Calculations on V6CoSi [Pm-3] with DFT-r2SCAN yield a shear modulus G of 102 GPa and an E of 263 GPa. With DFT-PBEsol, we obtain for GaAlO$_{3}$ [No. 161] (remark: without LO-TO splitting) a highest phonon wavenumber at q = 0 (without LO–TO splitting) of 702 cm-1.